First-principles data

tetragonal Y6InC2Pb in #123 | LDA | unit cell volume 223.1 Å³ | number of atoms in the cell 10
monoclinic InAlTeS2 in #8 | rVV10 | volume of the conventional unit cell 532.1 Å³ | number of atoms in the cell 20
monoclinic Mg2Cd3ZnO6 in #10 | PBEsol | unit-cell volume (Z = 1) 141.8 Å³
orthorhombic W3NiB3 in #63 | r2SCAN | unit cell volume 287.6 Å³ | number of atoms in the cell 28